Sc₅InN₆ (space group P4/mmm) ((001) plane strained biaxially by -2%) was studied in r2SCAN, where its mean in-plane stress, positive in tension equals -9.841 GPa.